PuAu₂Zn₃ [No. 191] by DFT-r2SCAN -> real relative permittivity (n² − k²) at 633 nm -10, imaginary permittivity ε″ at 633 nm 16
Sc2TiN2 [P21/m] by DFT-r2SCAN -> cell volume per atom 13 Å^3/atom
Ni₇InP₂ [No. 139] by DFT-r2SCAN -> avg. Bader vol. (Ni) 11.4 Å3, avg. Bader vol. (In) 14.4 Å3, avg. Bader vol. (P) 13.0 Å3
non-crystalline HfSiNO (atomic ratio Hf:Si:N:O = 18.2:18.2:18.2:45.5), Cuᵢ center, mean across sites by DFT-HSE06 (remark: this method failed its lab check in oxides; a learned potential made the glass; the carrier often lies away from the defect) -> triple donor level (2+/3+) above E_v 0.51 eV, triple donor level (2+/3+) below E_c 3.88 eV, transition level (+/3+) above E_v 0.76 eV, transition level (+/3+) below E_c 3.62 eV
Sr₄Mg₃Al₅ [No. 194] by DFT-r2SCAN -> cell volume per atom 26 Å^3/atom
Mg2SnS [R-3m] by DFT-r2SCAN -> L* value 77, a* value 0.00, b* 6, chroma C* 6
Bi₂WO₄(TeO₃)₂ [No. 15], V_Te center by DFT-HSE06 (remark: further charges may be stable) -> double donor level (+/2+) above E_v 0.02 eV, double donor level (+/2+) below E_c 3.89 eV, donor level (0/+) above E_v 1.11 eV, donor level (0/+) below E_c 2.80 eV, transition level (4-/0) above E_v 1.72 eV, transition level (4-/0) below E_c 2.18 eV
Ti₂Mn₂IrPtAl₂ [No. 115] by r²SCAN with spin–orbit coupling -> local orbital moment on Ir for spin quantisation along the c axis 0.001 μ_B
C₈H₆CdCl₂N₄ [No. 63], electrons in the conduction band by r²SCAN with spin–orbit coupling -> S (900 K, doping 1e+18 cm⁻³) -756 μV K⁻¹, S (900 K, doping 1e+19 cm⁻³) -557 μV K⁻¹, S (900 K, doping 1e+20 cm⁻³) -358 μV K⁻¹, S (900 K, doping 1e+21 cm⁻³) -150 μV K⁻¹
PdSn [Pnma] by DFT-r2SCAN -> EFG tensor eigenvalue V_zz for Sn 7.68 ×10²¹ V/m², tin electric field gradient (EFG) asymmetry parameter 0.79
La₂Zn₂AsSbO₂ [No. 99], +0.8% biaxial strain parallel to (001) by DFT-PBEsol -> lowest zone-center optical phonon frequency (negative if imaginary) 53.21 cm^-1
HfTa₄MoSi₄ [No. 83] by DFT-PBEsol -> electronic density of states near the Fermi level (within about 0.2 eV) 0.588 states/eV per atom
Y₂ScZrP₄ [No. 10] by DFT-r2SCAN -> avg. Bader vol. (Y) 14.7 Å3, avg. Bader vol. (Sc) 10.8 Å3, avg. Bader vol. (Zr) 13.8 Å3, avg. Bader vol. (P) 27.7 Å3
Ca₂ErUO₆ [No. 146] by r²SCAN+U -> cell volume per atom 14 Å^3/atom
AgAuF₆ [No. 148] by DFT-r2SCAN -> modulus of rigidity 7.5 GPa, tensile modulus 17.3 GPa, Poisson's ratio 0.16, density 5.16 g/cm3, modulus of hydrostatic compression 6.0 GPa, elastic anisotropy index Aᵁ 7.7
BaMgPdZn₂ [No. 44] by DFT-r2SCAN -> modulus of rigidity 17.5 GPa, tensile modulus 46.8 GPa, Poisson's ratio 0.34, density 5.82 g/cm3, modulus of hydrostatic compression 47.8 GPa, elastic anisotropy index Aᵁ 0.50